Calculated properties

Within hybrid DFT (HSE06), Mg$_{4}$IrPtAl$_{2}$ (P$\bar{6}$m2) is found to have a cell volume V (Z = 1) of 140.1 Å³.

Hf$_{5}$Hg (P4/mmm) was studied in DFT-LDA, where its cell volume V equals 123.0 Å³, its number of formula units Z equals 1 and its volume per atom equals 20.51 Å³.

Ca$_{3}$NSb (Pm$\bar{3}$m) was studied in DFT (r2SCAN), where its cell volume V equals 114.7 Å³ and its number of atoms in the cell equals 5.

rock-salt InAs (Fm-3m) was studied in GFN1-xTB (tight binding), where its cell volume V (Z = 4) equals 155.8 Å³.

Within PET-OMAD-S (machine-learned potential), Ba$_{2}$Au$_{6}$Ge$_{3}$ (P$\bar{6}$2m) is found to have a cell volume V of 245.2 Å³ and a number of atoms in the cell of 11.

Within DFT (r2SCAN), CsPbIrH$_{6}$ (P3m1) is found to have a cell volume V (9 atoms) of 141.1 Å³ and a volume per atom of 15.68 Å³.

Pd$_{4}$AgAl$_{5}$ (P4/mmm) was studied in DFT (r2SCAN), where its cell volume V equals 145.7 Å³ and its number of formula units Z equals 1.

Within SevenNet-0+D3(BJ) (machine-learned potential), As3S3O2 (I4/mmm) is found to have a cell volume V (Z = 4) of 519.3 Å³ and a volume per atom of 16.23 Å³.

Fe$_{3}$Co$_{3}$Ni (Fmm2) was studied in SevenNet-0 (machine-learned potential), where its cell volume V (28 atoms) equals 285.7 Å³ and its volume per atom equals 10.20 Å³.

Within DFT (r2SCAN), CdZnSeS (Pmn2$_{1}$) is found to have a cell volume V of 191.9 Å³ and a number of atoms in the cell of 8.

SrPbZrTiO$_{6}$ (Pmm2) was studied in DFT (PBE), where its cell volume V (10 atoms) equals 138.4 Å³.

Within DFT (PBE), B2 AlRu (Pm-3m) is found to have a cell volume V of 27.11 Å³ and a number of formula units Z of 1.

baria (P4/nmm) was studied in DFT-LDA, where its cell volume V equals 76.70 Å³, its number of atoms in the cell equals 4 and its volume per atom equals 19.17 Å³.

Ti$_{2}$As (I4/mmm) was studied in PET-OMAD-S (machine-learned potential), where its cell volume V equals 186.6 Å³ and its number of formula units Z equals 4.

GeHfCSn (P3m1) was studied in DFT (PBE), where its cell volume V equals 79.78 Å³, its number of atoms in the cell equals 4 and its volume per atom equals 19.94 Å³.

Within SevenNet-l3i5 (machine-learned potential), CoMnV2O7 (C2) is found to have a cell volume V of 282.1 Å³ and a number of atoms in the cell of 22.

Within DFT (r2SCAN), Ca$_{2}$WH$_{6}$ (R$\bar{3}$m) is found to have a cell volume V (hexagonal axes, 27 atoms) of 308.6 Å³.

AlInP$_{2}$ (P$\bar{4}$m2) was studied in GFN1-xTB (tight binding), where its cell volume V (4 atoms) equals 95.01 Å³.

Within DFT (PBEsol), dizinc stannate (I$\bar{4}$2m) is found to have a cell volume V (14 atoms) of 199.5 Å³ and a volume per atom of 14.25 Å³.

Within DFT (r2SCAN), LiSr$_{2}$LaBe$_{2}$(CO$_{3}$)$_{6}$ (C2) is found to have a cell volume V (60 atoms) of 687.0 Å³.

Ni4TiGe3O12 (R-3) was studied in DFT (r2SCAN), where its cell volume V (hexagonal axes, 120 atoms) equals 1164 Å³.

Within DFT (r2SCAN), Hf$_{2}$Co$_{4}$AgAu (I4/mmm) is found to have a cell volume V of 226.3 Å³ and a number of atoms in the cell of 16.

Within DFT (PBE), Mg2YB6 (Cmmm) is found to have a cell volume V (Z = 2) of 189.3 Å³.

LaCu$_{4}$ (I$\bar{4}$m2) was studied in DFT (r2SCAN), where its cell volume V equals 1491 Å³ and its number of formula units Z equals 18.

Within DFT (PBEsol), Zr$_{3}$Au$_{2}$Zn$_{4}$ (C2/m) is found to have a cell volume V of 304.0 Å³ and a number of atoms in the cell of 18.

Sr$_{2}$RuH$_{6}$ (Fm$\bar{3}$m) was studied in DFT (r2SCAN), where its cell volume V (Z = 4) equals 437.4 Å³.

CoNi$_{2}$Al (R3m) was studied in EAM (force field) (remark: doubtful: it relaxed to a cell whose proportions differ from the given one's by over 8%), where its cell volume V (hexagonal axes, Z = 3) equals 145.1 Å³.

Within GFN1-xTB (tight binding), rocksalt boron nitride is found to have a cell volume V of 43.70 Å³ and a number of formula units Z of 4.

Within MACE-MPA-0 (machine-learned potential), Hf$_{7}$SiC$_{2}$N$_{2}$ (Pmm2) is found to have a cell volume V (12 atoms) of 184.9 Å³.

Within GFN1-xTB (tight binding), AlB5N3P3 (Amm2) is found to have a cell volume V (24 atoms) of 321.9 Å³ and a volume per atom of 13.41 Å³.

LiCoSe$_{2}$ (R$\bar{3}$m) was studied in DFT (r2SCAN), where its cell volume V (hexagonal axes, 12 atoms) equals 201.7 Å³.

PuVH$_{9}$ (P$\bar{6}$m2) was studied in DFT (r2SCAN), where its cell volume V equals 74.58 Å³ and its number of formula units Z equals 1.